Task: estimate the DFT-PBE result for WMoGe₂Si₂ in C2/m.
Answer: volume of the unit cell 174.1 Å³ and number of formula units Z 2